Simulation summary

Ta3B2 [P4/mbm], isolated Cu impurity
functional: r2SCAN
remark: it replaces B; with a chemical potential of -1.85 eV for the replaced atom
heat of solution from its element: 1.03 eV